Calculated properties

| formula | symmetry | case | theory | remark | result | lab value |
|---|---|---|---|---|---|---|
| CaCu₂In₂S₅ | P1 | - | r2SCAN | - | hole effective mass m_h* harmonically averaged over directions 0.583 m₀ | - |
| Bi₂Te | P3̄m1 | - | r²SCAN+rVV10 | - | shear modulus 19.7 GPa; elastic modulus (E) 49.9 GPa; Poisson's ratio (μ) 0.26; mass per unit volume 8.63 g/cm3; hydrostatic bulk modulus 33.1 GPa; universal anisotropy factor A_U 2.4 | - |
| Li₂W₂O₇ (lithium ditungstate) | P1̄ | - | r2SCAN | - | Frohlich constant for electrons 5.87; Fröhlich coupling constant α for holes 7.19; effective LO phonon energy ħω_LO 74 meV | - |
| Ba₂SrV₂O₈ | R3̄m | - | r2SCAN | - | K/G 2.41; speed of sound (longitudinal) 5.08 km s⁻¹; transverse wave speed c_T 2.63 km s⁻¹; Debye velocity 2.94 km s⁻¹; Debye characteristic temperature 352 K; minimal lattice thermal conductivity (k_min) 0.93 W/m-K | - |
| Sc3Se2S | Immm | - | r²SCAN, for the best-conducting or the mean polarisation | - | E_pl of the lowest plasmon mode (best-conducting or average polarization) 2.58 eV | - |
| SiO2 | P6222 | - | HSE06 | - | heat of formation -3.0 eV per atom | SiO2 (quartz, P3121): formation enthalpy = -209.9 kcal/mol (298 K) |
| SrAl₄O₇ (strontium dialuminate) | C2/c | - | r2SCAN | - | average static dielectric constant 7.1; average polar optical phonon energy ħω_po 63 meV; mean energy of the phonon modes ⟨E_ph⟩ 57 meV | - |
| Sn₅S₂Se₂Te | R3m | biaxially strained by +1.6% in the (101̄0) plane | MACE-MPA-0 (machine-learned potential) | - | mean atomic volume 28 Å^3/atom | - |
| InGa₄As₂Sb₃ | R3m | - | r²SCAN+SOC | doubtful: it includes the strain energy of another functional's geometry | heat of formation -0.3 eV per atom | - |
| Bi₃Se₄ | R3̄m | - | r²SCAN+rVV10 | - | barrier height for layer gliding 3.19 meV Å⁻²; energy barrier for interlayer sliding at the more resistant gap if two exist 3.19 meV Å⁻² | - |
| Sr₂Cu₆As₅ | I4/mmm | neutral Srᵢ, 26-atom supercell, elemental reference states | HSE06 | doubtful: it includes the strain energy of another functional's geometry | formation energy 1.3 eV | - |
| Cd6SSeTe4 | P3m1 | - | MACE-MPA-0 (machine-learned potential) | - | lowest zone-center optical phonon frequency (negative if imaginary) 17.97 cm⁻¹ | - |